DFT results

| compound | space group | theory | position of the strongest infrared absorption band [1/cm] | IIR of the strongest band [km/mol] | infrared intensity sum [km/mol] | ωLO,max [1/cm] |
|---|---|---|---|---|---|---|
| Sr4Bi6O19 | I23 | r2SCAN meta-GGA | 460 | 5122 | 19912 | 653 |